DFT results

With MACE-MPA-0 (machine-learned potential), we obtain for monoclinic ZnTiP2O8 (C2/m) a lowest optical phonon at the zone centre (negative if imaginary) of -100.4 cm⁻¹.

With r2SCAN, we obtain for SrHfO3 (Cmcm) a nearest neighbours (Hf–O) of 2.08 Å and a nearest neighbours (Sr–O) of 2.52 Å.

With r2SCAN+rVV10, we obtain for BiZrO4 (P-1) a shear modulus of 62 GPa and a Young's modulus of 164 GPa.

With BLYP, we obtain for InAlBSb3 (Cm) a density of states within about 0.4 eV of the Fermi level of 0.101 states/eV per atom.

Calculations on orthorhombic LuCmSe3 (Cmcm) with r2SCAN+rVV10 shifted to the HSE06 gap yield a theoretical onset above band gap of 0.93 eV, an onset of direct absorption at 10 per μm of 2.76 eV, a direct absorption at 589 nm of 1.3 per μm and an efficiency of an ideal solar cell 0.5 μm thick by direct absorption of 11.7 %.

With HSE03+SOC, we obtain for CaTaIr (P4/nmm) a density of states within about 0.2 eV of the Fermi level of 0.629 states/eV per atom.

With HSE06, we obtain for tetragonal BaScAl (P4/nmm) a lowest optical phonon at the zone centre (negative if imaginary) of 71.77 cm⁻¹.

With r2SCAN, we obtain for monoclinic Cs2Sr2NpO6 (C2/m) a net moment of 0.09 μB/atom.